Computed values

- AgAl (P213): PET-OMAD-S (machine-learned potential) cell volume 130.4 Å³, number of atoms in the cell 8
- Ga₃CrV₅N₃ (P31m, No. 157): DFT-r2SCAN cell volume 277.9 Å³, number of formula units Z 2, volume per atom 11.58 Å³
- Ba2TiReO6 (P63/mmc): DFT-r2SCAN cell volume (Z = 4) 529.6 Å³, volume per atom 13.24 Å³
- SnPbSTe (P2₁/m, No. 11): MACE-MPA-0 (machine-learned potential) cell volume (8 atoms) 240.4 Å³
- HfMg₂C₂ (P3̄m1, No. 164): r²SCAN+rVV10 cell volume 64.60 Å³, number of atoms in the cell 5
- C₁₆H₁₄ClNO (P2₁, No. 4): r²SCAN+rVV10 cell volume 623.7 Å³, number of atoms in the cell 66
- NiMo6Te8 (P-1): DFT-r2SCAN cell volume 362.9 Å³, number of formula units Z 1, volume per atom 24.19 Å³
- SnRh₂ (Pnma, No. 62): PET-OMAD-S (machine-learned potential) cell volume (Z = 4) 185.4 Å³